Computed values

Within PBEsol+DMFT, IrV2Te6 (C2/m) is found to have an electronic heat capacity coefficient of 82.440 mJ/(mol K²).
NiCo7 (Fm-3m) was studied in PBEsol+DMFT, where its electronic heat capacity coefficient equals 138.16 mJ/(mol K²).
Within PBEsol+DMFT, a sheet of Co2TaTe3 (P2_1/m) (2-layer) is found to have an electronic heat capacity coefficient of 32.622 mJ/(mol K²).
Within PBEsol+DMFT, V2Zr2C3N (R-3m) is found to have an electronic heat capacity coefficient of 13.824 mJ/(mol K²).
Within PBEsol+DMFT, Nb2WTiO8 (Cmmm) is found to have an electronic heat capacity coefficient of 17.32 mJ/(mol K²).
Within PBEsol+DMFT, LaFeRhSi2 (F222) is found to have an electronic heat capacity coefficient of 6.980 mJ/(mol K²).
Within PBEsol+DMFT, Rh2LaSi2N (I4/mmm) ((100)-plane biaxial strain: +1.5%) is found to have an electronic heat capacity coefficient of 5.148 mJ/(mol K²).
AlNi2Nb (P6_3/mmc) was studied in PBEsol+DMFT, where its electronic heat capacity coefficient equals 9.300 mJ/(mol K²). Experiment gives AlNi2Nb (Heusler, Fm-3m) a Sommerfeld coefficient of 10.948 mJ/(mol K²).